With WC, we obtain for ordered LaSb0.5P0.5 in P4/mmm (remark: doubtful: it includes the strain energy of another functional's geometry) a mixing enthalpy with respect to Fm-3m LaP and Fm-3m LaSb of 91.03 meV/atom.